Calculated properties

compound; space group; theory; remark; result
monoclinic Ca8IrMg2; C2/m; r2SCAN; -; "C11 32.4 GPa; C12 18.3 GPa; C13 18.8 GPa; C22 40.7 GPa; C23 14.1 GPa; C33 42.6 GPa"
ZnC6H2O4N2·2H2O; P-1; r2SCAN+rVV10; -; "C11 77.5 GPa; C12 27.2 GPa; C13 51.3 GPa; C22 33.5 GPa; C23 25.3 GPa; C33 94.3 GPa"
monoclinic As4NiPd3Ti2Zr; Pm; r2SCAN; -; "C44 62.1 GPa; C55 47.0 GPa; C66 65.7 GPa; C15 0.6 GPa; C25 0.8 GPa; C35 2.5 GPa"
monoclinic K3NdO8P2; P21/m; r2SCAN; -; C46 -1.6 GPa
rhombohedral Ag4CaIn2; R-3m; r2SCAN; elastically unstable; "C11 107 GPa; C12 48.8 GPa; C13 30.0 GPa; C33 55.0 GPa; C44 -1.6 GPa; C14 12.5 GPa"
monoclinic Mg2O7PV; Cm; r2SCAN; -; "C11 152 GPa; C12 73.7 GPa; C13 89.8 GPa; C22 177 GPa; C23 101 GPa; C33 205 GPa"
monoclinic Ca2CrN3; C2/c; r2SCAN; -; "C44 52.1 GPa; C55 57.8 GPa; C66 31.0 GPa; C15 -12.4 GPa; C25 -18.5 GPa; C35 -7.1 GPa"
monoclinic DyFeGe2; P21/m; r2SCAN; -; "C44 44.7 GPa; C55 44.8 GPa; C66 35.3 GPa; C15 -12.4 GPa; C25 7.4 GPa; C35 -20.7 GPa"
monoclinic C32H20Cl4Cu2N2O8; C2/m; r2SCAN+rVV10; -; "C44 1.6 GPa; C55 7.7 GPa; C66 4.2 GPa; C15 3.1 GPa; C25 -1.9 GPa; C35 -10.0 GPa"
cubic K6Na14Tl18Zn; Pm-3; r2SCAN; -; "C11 37.2 GPa; C12 10.1 GPa; C44 14.8 GPa"
CaMgSc4O8; R3m; r2SCAN; -; "C11 261 GPa; C12 106 GPa; C13 90.8 GPa; C33 241 GPa; C44 58.7 GPa; C14 11.9 GPa"
monoclinic C5H5NCl2; P21/m; r2SCAN+rVV10; -; C46 -0.8 GPa
rhombohedral Fe8InTi3; R3m; r2SCAN; -; "C11 264 GPa; C12 82.9 GPa; C13 71.2 GPa; C33 274 GPa; C44 76.8 GPa; C14 -16.3 GPa"
cubic BaCaGaIn; F-43m; r2SCAN; -; "C11 49.0 GPa; C12 23.1 GPa; C44 19.6 GPa"
monoclinic O3Rb; P21; r2SCAN; -; C46 -1.0 GPa
PbLa3I3; I4132; r2SCAN+rVV10; -; "C11 81.1 GPa; C12 6.2 GPa; C44 8.2 GPa"